Computed values

r2SCAN+rVV10 gives NbRh3(100) on a ZnGa2O4(100) substrate a shortest nearest-neighbour distance across the interface of 1.90 angstrom.
r2SCAN+rVV10 predicts that Al(111) on a NiTiO3(0001) substrate has a shortest nearest-neighbour distance across the interface of 1.80 angstrom and an interfacial dipole of 0.863 eV.